First-principles data

Crystal	Symmetry	Theory	Result
Na₈P₂Se	Immm	DFT (r2SCAN)	cell volume 489.3 Å³; number of atoms in the cell 22
Pd₄Si₃Ge	R3	PET-OMAD-S (machine-learned potential)	cell volume (hexagonal axes) 342.8 Å³; number of formula units Z 3
TiRu₂Al	P4/mmm	PET-OMat-S (machine-learned potential)	cell volume 56.25 Å³; number of atoms in the cell 4; volume per atom 14.06 Å³
AuAg₃Sn₄	P2/m	PW91	cell volume (8 atoms) 193.6 Å³
Sr₂Cu₃O₅	Cmmm	rev-vdW-DF2	cell volume (Z = 2) 265.2 Å³
Ca₃Pa₂MgP₆	C2/m	DFT (r2SCAN)	cell volume (Z = 2) 562.6 Å³; volume per atom 23.44 Å³
Y₂GaN₃	Cm	TPSS	cell volume (24 atoms) 369.5 Å³
MgBiSe₂Br	C2/m	PET-OMat-S (machine-learned potential)	cell volume (Z = 4) 552.0 Å³
rock-salt lanthanum monoselenide	-	PET-OMat (a learned potential that was trained on PBE), at its own relaxed structure and not DFT's	cell volume (8 atoms) 227.4 Å³; volume per atom 28.43 Å³
cubic zirconium(IV) oxide	-	WC	cell volume 129.2 Å³; number of formula units Z 4
CePaVO₆	P3̄1c	DFT (r2SCAN)	cell volume 254.7 Å³; number of atoms in the cell 18; volume per atom 14.15 Å³
Cu₈FeCo	Cmmm	DFT (PBEsol)	cell volume 225.0 Å³; number of atoms in the cell 20
AlB₃P₄	Imm2	GFN1-xTB (tight binding)	cell volume 273.5 Å³; number of atoms in the cell 16; volume per atom 17.09 Å³
YHfSb	P4/nmm	vdW-DF3-opt1	cell volume (Z = 2) 146.3 Å³
Ca2NiOsO6	P21/c	PBE+U	cell volume (Z = 2) 233.8 Å³
LiI	Fm-3m	DFT (r2SCAN)	cell volume (8 atoms) 217.9 Å³; volume per atom 27.24 Å³